Task: estimate the HSE06 + spin-orbit coupling result for conduction electrons in ZnInAsSe [R3m].
Answer: peak τ-scaled power factor σS²/τ at room temperature 1.1 ×10¹⁰ W/(m K² s), peak τ-scaled power factor σS²/τ at 600 K 3.0 ×10¹⁰ W/(m K² s) and peak τ-scaled power factor σS²/τ at 900 K 5.5 ×10¹⁰ W/(m K² s)

Task: estimate the HSE06 + spin-orbit coupling result for p-type transport in Cu2ZnSiSeS3 [Cm].
Answer: max. power factor/τ (Seebeck magnitude ≥ 100 μV/K, T = 300 K) 18 ×10¹⁰ W/(m K² s)

Q: What does r2SCAN + spin-orbit coupling give for p-type transport in K2MoO4 [C2/m]?
A: The peak τ-scaled power factor σS²/τ at room temperature is 5.5 ×10¹⁰ W/(m K² s), the peak τ-scaled power factor σS²/τ at 600 K is 7.6 ×10¹⁰ W/(m K² s) and the peak τ-scaled power factor σS²/τ at 900 K is 8.8 ×10¹⁰ W/(m K² s).

Task: estimate the r2SCAN + spin-orbit coupling result for conduction electrons in Rb2As3 [Fmmm] (remark: The undoped crystal's own electrons and holes change the coefficient by 10 μV/K or more up to 10¹⁸ per cm³ at 600 K and up to 10¹⁹ at 900 K, and the second set's often at heavier doping and lower temperature too. Those values, of which some even have their sign reversed, hang on the gap, and on giving electrons and holes the same relaxation time. r2SCAN usually makes a gap too narrow. HSE06 gives these bands a gap of 0.93 eV).
Answer: peak τ-scaled power factor σS²/τ at room temperature 11 ×10¹⁰ W/(m K² s), peak τ-scaled power factor σS²/τ at 600 K 22 ×10¹⁰ W/(m K² s) and peak τ-scaled power factor σS²/τ at 900 K 31 ×10¹⁰ W/(m K² s)

Task: estimate the r2SCAN + spin-orbit coupling result for conduction electrons in PbP7 [P2_1/c] (remark: The undoped crystal's own electrons and holes change the coefficient by 10 μV/K or more up to 10¹⁹ per cm³ at 900 K, and the second set's often at heavier doping and lower temperature too. Those values hang on the gap, and on giving electrons and holes the same relaxation time. r2SCAN usually makes a gap too narrow. HSE06 gives these bands a gap of 1.21 eV).
Answer: peak τ-scaled power factor σS²/τ at room temperature 9.5 ×10¹⁰ W/(m K² s), peak τ-scaled power factor σS²/τ at 600 K 18 ×10¹⁰ W/(m K² s) and peak τ-scaled power factor σS²/τ at 900 K 25 ×10¹⁰ W/(m K² s)

Task: estimate the r2SCAN + spin-orbit coupling result for p-type transport in Hf2TiNi4Sb4 [I-42m] (remark: The undoped crystal's own electrons and holes change the coefficient by 10 μV/K or more up to 10¹⁸ per cm³ at 600 K and up to 10¹⁹ at 900 K, and the second set's often at heavier doping and lower temperature too. Those values hang on the gap, and on giving electrons and holes the same relaxation time. HSE06 gives these bands a gap of 0.73 eV).
Answer: max. power factor/τ (Seebeck magnitude ≥ 100 μV/K, T = 300 K) 10 ×10¹⁰ W/(m K² s)

Task: estimate the r2SCAN + spin-orbit coupling result for p-type transport in chalcopyrite Ga2SbAs (remark: The undoped crystal's own electrons and holes change the coefficient by 10 μV/K or more up to 10¹⁸ per cm³ at 900 K, and the second set's often at heavier doping and lower temperature too. Those values hang on the gap, and on giving electrons and holes the same relaxation time. r2SCAN usually makes a gap too narrow. HSE06 gives these bands a gap of 0.97 eV).
Answer: peak τ-scaled power factor σS²/τ at room temperature 5.5 ×10¹⁰ W/(m K² s), peak τ-scaled power factor σS²/τ at 600 K 21 ×10¹⁰ W/(m K² s) and peak τ-scaled power factor σS²/τ at 900 K 43 ×10¹⁰ W/(m K² s)

Q: What does HSE06 + spin-orbit coupling give for p-type transport in YNbPd2Sn2 [Pmn2_1]?
A: The max. power factor/τ (Seebeck magnitude ≥ 100 μV/K, T = 300 K) is 8.8 ×10¹⁰ W/(m K² s).